Computed values

formula & symmetry & system & method & formation energy [eV/atom] & experiment \\
\hline
GaHfN2 & P-3m1 & - & r2SCAN meta-GGA & -1.10 & - \\
Rb3TlCu2F9 & P-3m1 & - & r2SCAN meta-GGA & -2.34 & - \\
YZrNi4Al2 & #187 & - & HSE06 hybrid DFT & -0.63 & - \\
Rb2KCl3 & #164 & - & GGA-PBEsol & -1.98 & - \\
WOCl4 & #79 & - & vdW-DF2 & -1.50 & formation enthalpy -689 kJ/mol (tetragonal) \\
Zr6PdIn & #200 & - & vdW-DF-cx & -0.29 & - \\
cubic Laves phase LuIr2 & - & - & vdW-DF2 & -0.84 & - \\
Hg2GeTe4 & #82 & - & r2SCAN+rVV10 & -0.13 & - \\
Sr2MgH6 & #164 & - & PBEsol+D3(BJ) & -0.65 & - \\
UPuCl6 & #148 & - & r2SCAN+U & -2.30 & - \\
Pd4S & P-421c & - & r2SCAN meta-GGA & -0.22 & formation enthalpy -67 kJ/mol (298 K) \\
SrMn2Co2Al2Ge2 & P4mm & - & revTPSS & -0.36 & - \\
Ta2NiRh & I4/mmm & - & r2SCAN meta-GGA & -0.32 & - \\
MgVNi14 & #123 & - & r2SCAN meta-GGA & -0.05 & - \\
Ge0.075Zr0.925O2 & #14 & random solid solution & r2SCAN meta-GGA & -3.57 & - \\
CuO & #15 & - & r2SCANh & -0.77 & CuO (monoclinic, C2/c): formation enthalpy -157.3 kJ/mol, or -0.8152 eV/atom \\